Computed values

Within r2SCAN+rVV10, melt-quenched amorphous Sb0.53Te0.26Se0.21 (remark: a learned potential made the glass) is found to have an isochoric specific heat capacity from harmonic phonons at 500 K of 0.216 J/(g K) and an isochoric specific heat capacity from harmonic phonons at 600 K of 0.217 J/(g K).
Within r2SCAN+rVV10, F-43m CdS(110) on F-43m ZnTe(110) is found to have a VBM of CdS relative to ZnTe of -1.21 eV.
Bi7GaV24O72 [C2] (nonmagnetic calculation) was studied in r2SCAN meta-GGA, where its ρ equals 4.19 g cm⁻³ and its crystal binding energy relative to isolated atoms equals 5.50 eV atom⁻¹.
Mn4ZnC2P [P-6m2] was studied in r2SCAN meta-GGA, where its Zn local moment equals 0.08 μB, its C local moment equals 0.07 μB and its P local moment equals -0.07 μB.
NaScTe2 [R-3m] was studied in GGA-PBEsol, where its elastic constant C13 equals 21.29 GPa, its elastic constant C33 equals 51.13 GPa, its elastic constant C44 equals 20.14 GPa, its ν (Hill average) equals 0.251, its aggregate compressional wave velocity VP equals 3.632 km/s and its polycrystalline transverse sound velocity equals 2.093 km/s.
ordered Ta1.5Nb0.5Ru [Cmmm] was studied in r2SCAN meta-GGA, where its spectral reflectance R(λ) at 450 nm equals 61 %, its spectral reflectance R(λ) at 550 nm equals 63 %, its spectral reflectance R(λ) at 633 nm equals 61 % and its spectral reflectance R(λ) at 650 nm equals 60 %.
A random alloy of TiC0.733N0.267 [Fm-3m] was studied in r2SCAN meta-GGA, where its ΔHf equals -1.3 eV atom⁻¹.
Within r2SCAN meta-GGA, Gd3BiO3 [C2/m] (at 300 K) is found to have a phononic part of the thermal conductivity of 2.5 W/m-K, an isotope-pure lattice thermal conductivity (LTC) of 2.5 W/m-K, a lattice thermal conductivity κL for 100 nm grains of 1.8 W/m-K, a thermal diffusivity of the lattice of 1.3 mm²/s, a volumetric specific heat at constant volume of 1.87 MJ/(m³ K) and a heat-capacity-weighted anharmonic linewidth (% of frequency) of 3.1.
Mg on Cu's site in BaYCuTe3 [Cmcm] was studied in r2SCAN+rVV10 with HSE06 band edges, where its (+1/0) level relative to the valence band maximum equals 1.13 eV and its (+1/0) level's depth below the conduction band minimum equals 0.03 eV.
Within r2SCAN meta-GGA, Ba2Sr3In5Sn [P-6m2] is found to have a mean atoms-in-molecules (AIM) charge on Ba of 1.12 e, a mean atoms-in-molecules (AIM) charge on Sr of 1.30 e, a mean atoms-in-molecules (AIM) charge on In of -0.78 e and a mean atoms-in-molecules (AIM) charge on Sn of -2.26 e.
Within r2SCAN with HSE06 band edges, an aluminum monovacancy (VAl) in ordered Ga0.5Al0.5P [R3m] is found to have an E_ZPL (electron capture, initial charge +3) of 1.37 eV, a Franck–Condon shift for electron capture at charge +3 of 0.21 eV, a ⟨ħω⟩ (e⁻ capture, initial q = +3) of 17 meV, a Huang–Rhys factor S (lower bound, electron capture, q = +3) of 12.5, a classical nonradiative multiphonon (NMP) barrier for electron capture in charge state +3 of 1.61 eV and a luminescence peak if a centre of charge +3 captures an electron radiatively of 1.16 eV.
Zr4C5 [I4/m] was studied in HSE06 hybrid DFT, where its theoretical band gap Eg equals 0.0 eV.